KPtNpS3 (Cmcm, No. 63) / r2SCAN meta-GGA / magnitude of ms(Pt) with SOC: 0.13 Bohr magnetons / magnitude of ms(Np) with SOC: 2.79 Bohr magnetons
BaPdNpS3 (P21/m) / r2SCAN meta-GGA / magnitude of ms(Np) with SOC: 3.13 Bohr magnetons
Na4Ce3PaTe8 (R-3m, No. 166) / r2SCAN+rVV10 / magnitude of ms(Ce) with SOC: 1.10 Bohr magnetons / magnitude of ms(Pa) with SOC: 1.31 Bohr magnetons / total spin moment (SOC included): 4.88 μB per formula unit
K2InPuCl6 (P2_1/c, No. 14) / r2SCAN+U / magnitude of ms(Pu) with SOC: 4.55 Bohr magnetons / total spin moment (SOC included): 4.85 μB per formula unit
TlRa2Cu2CmO7 (Pmm2, No. 25) / r2SCAN meta-GGA / magnitude of ms(Cu) with SOC: 0.46 Bohr magnetons / abs(ms) on Cm (SOC): 6.26 Bohr magnetons
GaTiI4 (C2/m, No. 12) / r2SCAN+U+rVV10 / magnitude of ms(Ti) with SOC: 1.05 Bohr magnetons
Na2ScPuSe4 (P2/m, No. 10) / r2SCAN+rVV10 / magnitude of ms(Pu) with SOC: 4.59 Bohr magnetons / total spin moment (SOC included): 4.85 μB per formula unit
PbEuTe2 (P4/mmm, No. 123) / r2SCAN+rVV10 / magnitude of ms(Eu) with SOC: 6.84 Bohr magnetons
CuMnPu2O8 (Cmmm) / r2SCAN meta-GGA / magnitude of ms(Cu) with SOC: 0.66 Bohr magnetons / magnitude of ms(Mn) with SOC: 3.06 Bohr magnetons / magnitude of ms(Pu) with SOC: 2.38 Bohr magnetons / total spin moment (SOC included): 7.75 μB per formula unit
PaCm2O6 (Immm, No. 71) / r2SCAN meta-GGA / abs(ms) on Cm (SOC): 5.94 Bohr magnetons / total spin moment (SOC included): 12.64 μB per formula unit
La2CrNpS6 (P21/c) / r2SCAN meta-GGA / magnitude of ms(Cr) with SOC: 2.90 Bohr magnetons / magnitude of ms(Np) with SOC: 3.32 Bohr magnetons / total spin moment (SOC included): 6.87 μB per formula unit
K2Na3OsO6 (C2/m, No. 12) / r2SCAN meta-GGA / magnitude of ms(Os) with SOC: 0.36 Bohr magnetons
Na2MnTi2Te6 (C2/m) / r2SCAN+rVV10 / magnitude of ms(Mn) with SOC: 4.26 Bohr magnetons / magnitude of ms(Ti) with SOC: 0.36 Bohr magnetons / total spin moment (SOC included): 5.05 μB per formula unit
Tl2CrS3 (C2/c, No. 15) / r2SCAN+rVV10 / magnitude of ms(Cr) with SOC: 2.02 Bohr magnetons
KLaFeAmO6 (F-43m, No. 216) / r2SCAN+U / magnitude of ms(Fe) with SOC: 3.86 Bohr magnetons / magnitude of ms(Am) with SOC: 3.90 Bohr magnetons / total spin moment (SOC included): 8.84 μB per formula unit
Cu2ReCl6 (R-3, No. 148) / r2SCAN+rVV10 / magnitude of ms(Re) with SOC: 1.66 Bohr magnetons